Computed values

| Compound | Space group | Method | Result |
|---|---|---|---|
| monoclinic Na3ErSc2Se6 | C2/m, #12 | r2SCAN | hole mass (along b) 0.45 m_e; hole mass (along a) 0.45 m_e; hole mass (normal to the ab plane) 4.3 m_e |
| trigonal TlNiCrCl6 | P312, #149 | r2SCAN+U+rVV10 | hole mass (in the ab plane) 2.3 m_e; hole mass (along c) 0.84 m_e |
| trigonal RbKRhCl6 | P312, #149 | r2SCAN+rVV10 | hole mass (in the ab plane) 16 m_e; hole mass (along c) 6.5 m_e |
| GeSbS | Pnna | r2SCAN+rVV10 | hole mass (along b) 1.4 m_e; hole mass (along c) 1.6 m_e; hole mass (along a) 1.7 m_e |
| monoclinic Li2YPuS4 | P2/m, #10 | r2SCAN | hole mass (along b) 0.45 m_e; hole mass (at 5° from c) 1.9 m_e; hole mass (at 5° from the normal to the bc plane) 18 m_e |
| tetragonal ThNI | P4/nmm, #129 | r2SCAN+rVV10 | hole mass (in the ab plane) 0.89 m_e; hole mass (along c) 5.9 m_e |
| Rb2K2Sb2O5 | Cm | r2SCAN | hole mass (at 16° from c) 4.5 m_e; hole mass (at 16° from the normal to the bc plane) 8.8 m_e; hole mass (along b) 12 m_e |
| rhombohedral SiI3 | R-3, #148 | r2SCAN+rVV10 | hole mass (in the ab plane) 2.0 m_e; hole mass (along c) 2.0 m_e |
| LiTlTcBr6 | P-31c | r2SCAN+rVV10 | hole mass (in the ab plane) 0.75 m_e; hole mass (along c) 0.55 m_e |
| RbTlSnBr4 | I4mm | r2SCAN+rVV10 | hole mass (in the ab plane) 0.10 m_e |
| trigonal Ba3P2S8 | P-3m1, #164 | r2SCAN+rVV10 | hole mass (in the ab plane) 0.53 m_e; hole mass (along c) 48 m_e |
| Dy3CoAlS7 | P63 | r2SCAN | hole mass (in the ab plane) 11 m_e; hole mass (along c) 2.3 m_e |
| trigonal NaTl3Mn2Cl8 | P-3m1, #164 | r2SCAN+U+rVV10 | hole mass (in the ab plane) 2.9 m_e; hole mass (along c) 9.6 m_e |
| Sr3CeTh2P6 | C2/m | r2SCAN+rVV10 | hole mass (along a) 0.74 m_e; hole mass (along b) 0.74 m_e; hole mass (normal to the ab plane) 1.1 m_e |
| PbTc(PO4)2 | C2/m | r2SCAN | hole mass (along a) 2.7 m_e; hole mass (along b) 4.8 m_e |
| CuHg2NiF8 | P-1 | r2SCAN+U | hole mass (at 14° from the normal to the ab plane) 5.3 m_e; hole mass (at 5° from [1−10]) 8.1 m_e; hole mass (at 14° from [110]) 20 m_e |
| trigonal CsBiSnBr6 | P312, #149 | r2SCAN+rVV10 | hole mass (in the ab plane) 6.5 m_e; hole mass (along c) 8.1 m_e |
| Rb3Y2US6 | C2/m | r2SCAN+rVV10 | hole mass (along b) 5.8 m_e; hole mass (along a) 5.9 m_e |
| orthorhombic C8H8N2 | P212121, #19 | r2SCAN+rVV10 | hole mass (along a) 5.7 m_e; hole mass (along c) 6.9 m_e; hole mass (along b) 9.2 m_e |
| orthorhombic Ba2LaGaTe5 | Cmc21, #36 | r2SCAN+rVV10 | hole mass (along b) 0.28 m_e; hole mass (along a) 1.7 m_e; hole mass (along c) 2.2 m_e |
| monoclinic C12H15NO | P21, #4 | r2SCAN+rVV10 | hole mass (at 5° from a) 2.9 m_e; hole mass (along b) 14 m_e; hole mass (at 5° from the normal to the ab plane) 20 m_e |
| orthorhombic Li2AgRhF8 | Cmmm, #65 | r2SCAN | hole mass (along c) 2.3 m_e; hole mass (along a) 2.6 m_e |
| monoclinic Li2Ni3GaO8 | C2/m, #12 | r2SCAN+U | hole mass (at 25° from [101]) 1.1 m_e; hole mass (along b) 2.3 m_e; hole mass (at 11° from [10−1]) 5.2 m_e |
| monoclinic Li2MgNpS4 | P2/m, #10 | r2SCAN | hole mass (along b) 0.87 m_e; hole mass (at 16° from a) 33 m_e; hole mass (at 16° from the normal to the ab plane) 42 m_e |
| monoclinic CuPSe4 | C2/c, #15 | r2SCAN+rVV10 | hole mass (at 7° from c) 1.3 m_e; hole mass (along b) 1.8 m_e; hole mass (at 7° from the normal to the bc plane) 5.2 m_e |
| C5H9N9 | P21/m | r2SCAN+rVV10 | hole mass (normal to the ab plane) 1.9 m_e; hole mass (along b) 3.5 m_e; hole mass (along a) 16 m_e |
| monoclinic Ti17O24N6 | C2, #5 | r2SCAN+U | hole mass (along a) 3.9 m_e; hole mass (along b) 22 m_e |
| monoclinic C14H8AuFeN7 | C2/m, #12 | r2SCAN+rVV10 | hole mass (along c) 1.7 m_e; hole mass (normal to the bc plane) 6.5 m_e; hole mass (along b) 8.6 m_e |
| Cs2Sc2Sb2O7 | P-3m1 | r2SCAN | hole mass (in the ab plane) 12 m_e; hole mass (along c) 3.5 m_e |
| triclinic Na2AgHgF8 | P-1, #2 | r2SCAN | hole mass (at 3° from [1−10]) 9.2 m_e; hole mass (at 13° from [11−1]) 32 m_e |
| orthorhombic SrGdCuTeS2 | Cmcm, #63 | r2SCAN+rVV10 | hole mass (along a) 0.23 m_e; hole mass (along c) 1.2 m_e |
| Li-aegirine (LiFeSi2O6) | C2/c, #15 | r2SCAN+U | hole mass (along b) 2.3 m_e; hole mass (at 12° from c) 4.5 m_e; hole mass (at 12° from the normal to the bc plane) 12 m_e |